First-principles data

1. Na3SbO4 (space group P2/c): DFT (r2SCAN) magnetic moment 0.00 μB per formula unit
2. Ba6Cr2W3O18 (space group R-3m): PBE+U magnetic moment 0.00 μB per formula unit
3. BeP2O4F4 (space group C2): PBE0 magnetic moment 0.00 μB per formula unit
4. CoCl2 (space group P-3m1): rev-vdW-DF2 (remark: other calculations of this phase find no net moment) magnetic moment 3.0 μB per formula unit
5. Nd2InNO3 (space group I4mm): hybrid DFT (HSE06) (remark: another spin order may be lower) magnetic moment 6.00 μB per formula unit
6. K-Hg-Tl compound KHgTl (space group Pnma): DFT (r2SCAN) magnetic moment 0.00 μB per formula unit
7. KFe3Cl8 (space group C2/m): r2SCAN+U+rVV10 magnetic moment 5.00 μB per formula unit
8. Y6Mg2C (space group C2/m): DFT (r2SCAN) magnetic moment 0.00 μB per formula unit
9. LuCuSe2 (space group P2/m): DFT (r2SCAN) magnetic moment 0.00 μB per formula unit
10. O'3-NaNiO2 (space group C2/m): r2SCAN+U magnetic moment 0.00 μB per formula unit
11. Ti12Mn12N5 (titanium manganese nitride) (space group F-43m): DFT-PBEsol magnetic moment 1.90 μB per formula unit
12. Fe4Al (space group I4/m): DFT (r2SCAN) magnetic moment 10.17 μB per formula unit
13. KNa2BP2 (space group I4/mmm): DFT (r2SCAN) magnetic moment 0.00 μB per formula unit
14. Mn-Pd compound Mn11Pd21 (space group P4/mmm): DFT (r2SCAN) magnetic moment 21.10 μB per formula unit
15. Li2BeCl4 (lithium beryllium chloride) (space group I-42m): DFT-PBE magnetic moment 0.00 μB per formula unit
16. SrRuS3 (strontium ruthenium sulfide) (space group Pm-3m): DFT (LDA) (remark: another spin order may be lower) magnetic moment 2.05 μB per formula unit
17. PbSb2O6-type SrSb2O6: r2SCANh magnetic moment 0.00 μB per formula unit
18. Ca26TeS27 (space group I4/mmm): DFT (r2SCAN) magnetic moment 0.00 μB per formula unit
19. V2Sb (space group Pmmn): DFT (r2SCAN) magnetic moment 0.00 μB per formula unit
20. CN2S2Cl2 (space group Cmcm): r2SCAN+D4 magnetic moment 0.00 μB per formula unit
21. NiAs-type TiS: DFT (LDA) magnetic moment 0.00 μB per formula unit
22. Pd-Pt-Ni compound PdPtNi2 (space group Pmm2): DFT (r2SCAN) (remark: another spin order may be lower) magnetic moment 2.46 μB per formula unit
23. RbKSe3 (rubidium potassium selenide) (space group Cmc2_1): r2SCAN+rVV10 magnetic moment 0.00 μB per formula unit
24. MnICl (space group P3m1): r2SCAN+rVV10 magnetic moment 0.00 μB per formula unit